Simulation summary

At the PET-OMat-S (machine-learned potential) level, Nb10CoRh in C2/m (+1.5% biaxial strain in the (100) plane) shows a wavenumber of the lowest-lying optical phonon at the Brillouin zone centre (negative if imaginary) of 20.56 1/cm.
According to r²SCAN+rVV10, Pm-3m TmTl(100) on C2/c BiVO4(010) (remark: this method failed a lab check: work of separation) has a work of separation of 4.58 J/m².
At the HSE06 level, BaNiSn₃ in I4mm shows a mean atomic volume of 25.4 Å^3/atom.
According to r2SCAN, RbLi2(IO3)3 in P21/c has an E_hull of 0.0 meV/atom, a cohesion energy of 3.23 eV per atom, a density ρ of 4.26 g/cm3 and a formation energy per atom including spin-orbit coupling of -1.000 eV per atom.
At the HSE06 level, a chemically disordered alloy of AlSb₀.₉₆₄N₀.₀₃₆ in F4̄3m shows a computed E_g^SOC of 1.02 eV.
At the HSE06 level, a (100) slab of LaCuZr₂N₄ in Cmcm (LaCuZr₂N₄-terminated, with LaCuZr₂N₄ beneath, from the bulk band edges) shows an E_vac − E_VBM of 3.70 eV.
At the r²SCAN + SOC level, electron transport in HfP₂ in Pnma (remark: The undoped crystal's own electrons and holes change the coefficient by 10 μV/K or more up to 10²¹ per cm³ at 300 K, up to 10²¹ at 600 K and up to 10²¹ at 900 K, and the second set's often at heavier doping and lower temperature too. Those values hang on the overlap, and on giving electrons and holes the same relaxation time. r2SCAN can close a real gap. HSE06 gives these bands no gap) shows a Seebeck coefficient S at T = 600 K and doping concentration 1e+18 cm⁻³ of -3 μV/K, a Seebeck coefficient S at T = 600 K and doping concentration 1e+19 cm⁻³ of -3 μV/K, a Seebeck coefficient S at T = 600 K and doping concentration 1e+20 cm⁻³ of -4 μV/K and a Seebeck coefficient S at T = 600 K and doping concentration 1e+21 cm⁻³ of -19 μV/K.
According to r²SCAN+rVV10, B₀.₅₁C₀.₁₄N₀.₃₅ glass (density 2.341 g/cm³) (remark: a learned potential made the glass; this method failed its lab check; its conductivities tend to be low) has an Allen-Feldman thermal conductivity at 300 K of 1.68 W/(m·K) and an α(300 K) of 0.815 mm²/s.
According to r2SCAN, SrZnF₆ in P1̄ has a Pugh's ratio B/G of 1.67, a longitudinal acoustic velocity of 3.84 km s⁻¹, a speed of sound (transverse waves) of 2.21 km s⁻¹, an average sound velocity of 2.46 km s⁻¹, a Debye temperature θ_D of 311 K and a theoretical minimum κ_L of 0.83 W/(m·K).
According to r2SCAN, tetragonal BaNi₂As₂ in I4/mmm has a root mean square atomic displacement (Ba, ∥ c, 298 K) of 0.107 Å, a u_rms of Ba perpendicular to c at 298 K of 0.101 Å, a root mean square atomic displacement (Ni, ∥ c, 298 K) of 0.108 Å, a u_rms of Ni perpendicular to c at 298 K of 0.123 Å, a root mean square atomic displacement (As, ∥ c, 298 K) of 0.113 Å and a u_rms of As perpendicular to c at 298 K of 0.105 Å.
At the r²SCAN+rVV10 level, Ba₃Te₂S in P3̄m1 shows an E_hull of 28 meV/atom, a cohesion energy of 4.66 eV per atom, a density ρ of 4.92 g/cm3 and a formation energy per atom including spin-orbit coupling of -2.194 eV per atom.
At the r2SCAN level, Fe4RuSi5 in P4/mmm shows a mean atomic volume of 10.6 Å^3/atom.